HSE06 predicts that Ge on La's site next to Hf on La's site in hexagonal La2O3 (P-3m1) (remark: the host may rearrange around Ge_La–Hf_La(0)) has a transition level ε(0/+2) measured from the VBM of 3.30 eV and a transition level ε(0/+2) measured down from the CBM of 2.01 eV.
DD-RSH-CAM gives a Sb vacancy in ScSr2SbO6 (No. 14) (remark: further charges may be stable) a transition level ε(-1/+3) measured from the VBM of 2.87 eV and a transition level ε(-1/+3) measured down from the CBM of 4.46 eV.
r2SCAN with HSE06 band edges gives a S atom occupying a N lattice site in ZnCN2 (No. 122) (remark: further charges may be stable) a transition level ε(-1/+1) measured from the VBM of 2.76 eV and a transition level ε(-1/+1) measured down from the CBM of 2.14 eV.
r2SCAN with HSE06 band edges predicts that a K antisite on the Bi site in Bi4KF13 (No. 82) (remark: further charges may be stable) has a transition level ε(-2/-1) measured from the VBM of 1.43 eV and a transition level ε(-2/-1) measured down from the CBM of 5.17 eV.
r2SCAN with HSE06 band edges predicts that an O interstitial in MgBaO2 (No. 129) (remark: further charges may be stable) has a transition level ε(-1/0) measured from the VBM of 2.45 eV, a transition level ε(-1/0) measured down from the CBM of 1.73 eV, a transition level ε(-2/-1) measured from the VBM of 2.67 eV and a transition level ε(-2/-1) measured down from the CBM of 1.51 eV.
r2SCAN+rVV10 with HSE06 band edges gives an interstitial H atom in Sr2Si2Se5 (No. 14) (remark: further charges may be stable) a transition level ε(-1/+1) measured from the VBM of 1.40 eV and a transition level ε(-1/+1) measured down from the CBM of 1.45 eV.
r2SCAN with HSE06 band edges predicts that an Al vacancy in ordered Ga0.2Al0.8P (No. 44) (site 4d at 0 0.4 0) (remark: further charges may be stable) has a transition level ε(-3/-2) measured from the VBM of 1.75 eV.
r2SCAN with HSE06 band edges predicts that an Al atom occupying a Si lattice site in ZnBeSi2P4 (No. 82) (site 2b at 0 0 0.5) has a transition level ε(-1/0) measured from the VBM of 0.07 eV and a transition level ε(-1/0) measured down from the CBM of 1.90 eV.
DD-RSH-CAM gives a Be atom occupying a Ga lattice site in cubic GaAs a transition level ε(-1/0) measured from the VBM of 0.03 eV and a transition level ε(-1/0) measured down from the CBM of 1.50 eV. When GaAs (zincblende, F-43m) is measured, the defect level above the valence band is 0.028 eV (for Be, acceptor, Ga site) and the defect level above the valence band is 0.028 eV (for Be, acceptor).
r²SCAN gives the H–vacancy complex (H_{i}–V_{Ca}) in fluorite CaF2 (remark: v_Ca–H_i(-3) may not be converged) a transition level ε(-3/-1) measured from the VBM of 6.33 eV.
r2SCAN with HSE06 band edges gives an interstitial Cr atom in tetragonal TiPbO3 (No. 99) (remark: further charges may be stable) a transition level ε(+4/+6) measured from the VBM of 0.12 eV, a transition level ε(+4/+6) measured down from the CBM of 2.94 eV, a transition level ε(+3/+4) measured from the VBM of 0.25 eV, a transition level ε(+3/+4) measured down from the CBM of 2.81 eV, a transition level ε(+2/+3) measured from the VBM of 0.85 eV and a transition level ε(+2/+3) measured down from the CBM of 2.21 eV.
DD-RSH-CAM predicts that O vacancy in double perovskite Ba2MgWO6 (Fm-3m) (remark: further charges may be stable) has a transition level ε(+1/+2) measured from the VBM of 4.07 eV, a transition level ε(+1/+2) measured down from the CBM of 1.45 eV and a transition level ε(0/+1) measured from the VBM of 4.78 eV.
r2SCAN with HSE06 band edges gives Cu on Pt's site in BiCuPtS3 (P212121) (remark: further charges may be stable) a transition level ε(-1/0) measured from the VBM of 0.95 eV and a transition level ε(-1/0) measured down from the CBM of 0.33 eV.
HSE06 gives a Li atom occupying a Ca lattice site in Ca4LaO10B3 (No. 8) (site 4b at 0.13 0.32 0.34) (remark: further charges may be stable) a transition level ε(-1/0) measured from the VBM of 0.63 eV and a transition level ε(-1/0) measured down from the CBM of 5.43 eV.
r2SCAN with HSE06 band edges gives an interstitial H atom in ordered In0.75Al0.25P (No. 215) a transition level ε(-1/+1) measured from the VBM of 1.29 eV and a transition level ε(-1/+1) measured down from the CBM of 0.72 eV.
r2SCAN+rVV10 with HSE06 band edges gives an Al atom occupying a Zn lattice site in ordered Mg0.5Zn0.5Se (No. 8) (site 2a at 0.75 0 0.25) a transition level ε(0/+1) measured from the VBM of 2.96 eV and a transition level ε(0/+1) measured down from the CBM of 0.04 eV.
HSE06 predicts that a Tm atom occupying an Ag lattice site in chalcopyrite InAgS2 (remark: further charges may be stable; 4f levels left out) has a transition level ε(+1/+2) measured from the VBM of 1.44 eV, a transition level ε(+1/+2) measured down from the CBM of 0.09 eV, a transition level ε(0/+1) measured from the VBM of 1.51 eV and a transition level ε(0/+1) measured down from the CBM of 0.02 eV.
HSE06 gives the vacancy–B complex (V_{Mg}–B_{Mg}) in rock-salt MgO a transition level ε(+1/+2) measured from the VBM of 0.03 eV, a transition level ε(+1/+2) measured down from the CBM of 6.51 eV, a transition level ε(0/+1) measured from the VBM of 0.33 eV, a transition level ε(0/+1) measured down from the CBM of 6.21 eV, a transition level ε(-1/0) measured from the VBM of 0.65 eV and a transition level ε(-1/0) measured down from the CBM of 5.89 eV.
HSE06 predicts that a C atom occupying an As lattice site in Ca4AsPO (No. 107) has a transition level ε(0/+1) measured from the VBM of 0.41 eV, a transition level ε(0/+1) measured down from the CBM of 1.62 eV, a transition level ε(-1/0) measured from the VBM of 0.92 eV and a transition level ε(-1/0) measured down from the CBM of 1.11 eV.
r2SCAN with HSE06 band edges predicts that interstitial N in Mg4P6N12S (I-43m) has a transition level ε(0/+1) measured from the VBM of 1.77 eV, a transition level ε(0/+1) measured down from the CBM of 4.58 eV, a transition level ε(-1/0) measured from the VBM of 3.42 eV, a transition level ε(-1/0) measured down from the CBM of 2.93 eV, a transition level ε(-3/-1) measured from the VBM of 5.27 eV and a transition level ε(-3/-1) measured down from the CBM of 1.08 eV.
r2SCAN with HSE06 band edges predicts that an interstitial H atom in Ca2B6O11 (No. 14) has a transition level ε(-1/+1) measured from the VBM of 3.79 eV and a transition level ε(-1/+1) measured down from the CBM of 3.73 eV.
r2SCAN+rVV10 with HSE06 band edges gives a Mg vacancy in In2Mg2Se5 (No. 164) a transition level ε(-2/-1) measured from the VBM of 1.01 eV and a transition level ε(-2/-1) measured down from the CBM of 0.44 eV.
DD-RSH-CAM gives O vacancy in 2H-YCuO2 (P63/mmc) a transition level ε(+1/+2) measured from the VBM of 1.38 eV, a transition level ε(+1/+2) measured down from the CBM of 3.63 eV, a transition level ε(0/+1) measured from the VBM of 1.90 eV and a transition level ε(0/+1) measured down from the CBM of 3.11 eV.
r2SCAN+rVV10 with HSE06 band edges predicts that a Se antisite on the S site in ordered BaSe0.5S0.5 (No. 166) has a transition level ε(0/+1) measured from the VBM of 0.04 eV and a transition level ε(0/+1) measured down from the CBM of 2.86 eV.
HSE06 gives a Ni atom occupying an In lattice site in InKBr4 (No. 52) (remark: further charges may be stable) a transition level ε(-1/0) measured from the VBM of 1.71 eV and a transition level ε(-1/0) measured down from the CBM of 2.39 eV.
DD-RSH-CAM gives a Ba atom occupying a Cs lattice site in NaCsTe (No. 129) a transition level ε(0/+1) measured from the VBM of 3.76 eV and a transition level ε(0/+1) measured down from the CBM of 0.06 eV.
r2SCAN with HSE06 band edges predicts that a Cu vacancy in HgCu2SiTe2S2 (No. 5) has a transition level ε(-1/0) measured from the VBM of 0.02 eV and a transition level ε(-1/0) measured down from the CBM of 0.99 eV.
HSE06 gives a Sn atom occupying an In lattice site in ordered In0.5Al0.5Sb (No. 115) (remark: further charges may be stable) a transition level ε(0/+1) measured from the VBM of 1.25 eV and a transition level ε(0/+1) measured down from the CBM of 0.01 eV.
PBE0 predicts that the Y–Sc complex (Y_{Hf}–Sc_{Hf}) in baddeleyite-type HfO2 has a transition level ε(-2/0) measured from the VBM of 1.55 eV.
r²SCAN gives the C–C complex (C_{B}–C_{B}) in zinc-blende BN (remark: some electrons of C_B–C_B(-4) may be the host's own; C_B–C_B(-4) may not be converged) a transition level ε(-4/0) measured from the VBM of 4.91 eV.
HSE06 gives a Li atom occupying a Mg lattice site in ZnMg2P2 (No. 156) (site 1a at 0 0 0) a transition level ε(-1/0) measured from the VBM of 0.00 eV and a transition level ε(-1/0) measured down from the CBM of 1.65 eV.
r2SCAN with HSE06 band edges predicts that a Sr vacancy in α-SrCN2 (remark: further charges may be stable) has a transition level ε(-2/-1) measured from the VBM of 1.91 eV and a transition level ε(-2/-1) measured down from the CBM of 2.93 eV.